DFT results

B2 PdAl was studied in revTPSS, where its volume of the conventional unit cell (Z = 1) equals 28.24 Å³.
K4Fe3GaO8 (P21/c) was studied in r2SCAN+U, where its volume of the conventional unit cell equals 971.5 Å³, its number of formula units Z equals 4 and its volume per atom equals 15.18 Å³.